Computed values

With PET-MAD corrected by r2SCAN, by thermodynamic integration, we obtain for LiCu2Al (space group Fm-3m) a temperature of fusion (T_fus) of 822 K, a latent heat of melting from a potential corrected by density functional theory of 40.8 kJ/mol and a volume change on melting (DFT-corrected potential) of 8.9 %.
When CaZnF4 (I41/a) is measured, the melting point is 796 °C. With PET-MAD corrected by r2SCAN, by thermodynamic integration, we obtain for CaZnF4 (space group I41/a) a temperature of fusion (T_fus) of 1015 K, a latent heat of melting from a potential corrected by density functional theory of 61.2 kJ/mol and a volume change on melting (DFT-corrected potential) of 5.0 %.